First-principles data

According to r2SCAN meta-GGA, Li6SrMg4Si2Te2Se2 (space group R-3m, no. 166) has an E_form of -1.0 eV/atom. According to r2SCAN meta-GGA, La3Pt2Si2N3 (space group I4/mmm, no. 139) has a plasma frequency of 3.33 eV, an rms Fermi velocity ⟨v_F²⟩^(1/2) of 4.43 ×10⁵ m/s, a resistivity–mean free path product (ρλ) of 20.4 ×10⁻¹⁶ Ω m², a minimum plasma energy ħω_p of 2.77 eV, a maximum plasma frequency of 3.58 eV and a product of bulk resistivity and mean free path (ρ0λ) along the optimal axis of 17.9 ×10⁻¹⁶ Ω m².